First-principles data

Crystal	Space group	Theory	Result
CuPd2F6 (copper palladium fluoride)	P42/mnm, no. 136	r2SCAN+U	average QTAIM atomic volume of Cu 9.1 Å3; average QTAIM atomic volume of Pd 14.7 Å3; average QTAIM atomic volume of F 13.1 Å3
intermetallic SrY3Ru	Pmma, no. 51	r2SCAN meta-GGA	average QTAIM atomic volume of Sr 27.3 Å3; average QTAIM atomic volume of Y 32.4 Å3; average QTAIM atomic volume of Ru 39.2 Å3
Ba2IrSi (barium iridium silicide)	P-3m1, no. 164	r2SCAN meta-GGA	average QTAIM atomic volume of Ba 30.2 Å3; average QTAIM atomic volume of Ir 37.1 Å3; average QTAIM atomic volume of Si 26.1 Å3
Y4NiCr3O12 (yttrium nickel chromium oxide)	P-1, no. 2	r2SCAN+U	average QTAIM atomic volume of Y 11.9 Å3; average QTAIM atomic volume of Ni 8.4 Å3; average QTAIM atomic volume of Cr 7.2 Å3; average QTAIM atomic volume of O 11.8 Å3
BaV6S8 (barium vanadium sulfide)	R-3, no. 148	r2SCAN meta-GGA	average QTAIM atomic volume of Ba 25.7 Å3; average QTAIM atomic volume of V 10.5 Å3; average QTAIM atomic volume of S 25.0 Å3
CICl2F3	Cmce	r2SCAN+rVV10	average QTAIM atomic volume of C 3.6 Å3; average QTAIM atomic volume of I 30.1 Å3; average QTAIM atomic volume of Cl 31.3 Å3; average QTAIM atomic volume of F 14.9 Å3
C22H12N2	P21/c	r2SCAN+rVV10	average QTAIM atomic volume of C 10.6 Å3; average QTAIM atomic volume of H 6.5 Å3; average QTAIM atomic volume of N 17.2 Å3
Au5InGe	P4/mmm	r2SCAN meta-GGA	average QTAIM atomic volume of Au 20.5 Å3; average QTAIM atomic volume of In 15.7 Å3; average QTAIM atomic volume of Ge 13.4 Å3